DFT results

Formula & Space group & Functional & ΔH$_{f}$ [eV atom⁻¹] & experimental value \\
\hline
CrRuPt2 & P4/mmm & r²SCAN & -0.18 & - \\
Cs$_{2}$NiTe$_{3}$ & No. 63 & r2SCAN+rVV10 & -0.76 & - \\
Pd$_{8}$Ga$_{2}$Al & No. 12 & r²SCAN & -0.56 & - \\
ordered MgIn$_{0.5}$Al$_{0.5}$F$_{4}$ & No. 12 & r²SCAN & -3.40 & - \\
LaAl2LuO6 & P3m1 & r²SCAN & -3.11 & - \\
ordered Zr$_{4}$Al$_{0.5}$In$_{0.5}$ & No. 83 & HSE & -0.18 & - \\
Y2Ni4PdGa3 & P-4m2 & r²SCAN & -0.56 & - \\
In3P2As & Imm2 & DFT-LDA & -0.22 & - \\
Sc2InAlN4 & R3m & PET-OMAD-S (machine-learned potential) & -1.28 & - \\
Rb$_{2}$LiMoF$_{6}$ & No. 225 & r2SCAN+U & -3.04 & - \\
Ag$_{2}$GeS$_{3}$ & No. 36 & PBE+D3 & -0.22 & formation enthalpy -198 kJ/mol (298 K, EMF) \\
Zr6Au3C4 & P63/mmc & r²SCAN & -0.84 & - \\
ordered LaTe$_{0.5}$S$_{0.5}$ & No. 166 & r2SCAN+rVV10+SOC & -2.18 & - \\
Mg$_{2}$PtZn & No. 119 & r²SCAN & -0.55 & - \\
sulvanite copper niobium selenide & - & r²SCAN & -0.61 & - \\
Pd$_{8}$AuSn$_{6}$ & No. 148 & r²SCAN & -0.41 & - \\